formula	space group	case	method	remark	result	experiment
Sr2MgPt2	Immm	-	r2SCAN	-	wavelength (dip in reflectance) 500 nm; reflectance (dip in reflectance) 35 %	-
Ba$_2$Cu$_2$SeSF$_2$	P4mm	-	r2SCAN	-	isochoric specific heat at 298 K 0.344 J/(g K)	-
rhombohedral LaNiO$_3$	-	-	r2SCAN+U	-	mean interband ε2 from 800 to 2500 nm 6.5	-
Sc5NiCu4	P4/mmm	-	r2SCAN	-	plasma frequency 4.97 eV; rms Fermi velocity 5.02 ×10⁵ m/s; resistivity times mean free path 10.4 ×10⁻¹⁶ Ω m²; lowest plasma frequency 4.18 eV; highest plasma frequency 5.32 eV; resistivity times mean free path along best axis 9.09 ×10⁻¹⁶ Ω m²	-
MoSi2-type Au$_2$Al	-	+0.8% axial strain in the [110] direction	r2SCAN	-	mean transverse strain -0.274 %	-
ScPtB$_4$	Pbam	-	r2SCAN	-	interband ε2 (0.5 eV) 43; interband ε2 (0.75 eV) 42; interband ε2 (1 eV) 29; interband ε2 (1.25 eV) 21; interband ε2 (1.5 eV) 16; interband ε2 (2 eV) 11	-
PdTl2F6	Fm-3m	-2.25% uniaxial strain along [110], other dimensions held	PBEsol	-	theoretical smallest direct gap 1.529 eV	-
trigonal CsTa₃O₆(SeO₃)₂	P3̄m1	molybdenum substitutional on tantalum, 2d site at (1/3, 2/3, 0.3)	r2SCAN with HSE06 band edges	further charges may be stable	zero phonon line (hole capture at charge -2) 3.01 eV; relaxation energy (hole capture at charge -2) 0.54 eV; mean phonon energy (hole capture at charge -2) 86 meV; emission peak if radiative (hole capture at charge -2) 2.48 eV	-
RbPa$_2$Br$_{11}$	I4/mcm	-	r2SCAN+rVV10	-	formation energy -1.6 eV per atom	-
Rb2AgSbS4	P21/c	-	r2SCAN+rVV10 shifted to the HSE06 gap	-	refractive index at 589 nm (at 12° from c) 2.24; refractive index at 589 nm (along b) 2.31; refractive index at 589 nm (at 49° from a) 2.37	-
rhombohedral CaCO$_3$(0001) covered by cubic Cu$_3$Au(111)	-	-	r2SCAN+rVV10	-	shortest distance across 2.22 Å; interface dipole 0.62 eV	-
BaAl$_2$O$_4$	R$\bar{3}$m	-	r2SCAN	-	density 3.95 g/cm³; energy above competing phases 87 meV/atom; cohesive energy 6.18 eV/atom	BaAl2O4 (P63): density = 3.99 g/cm³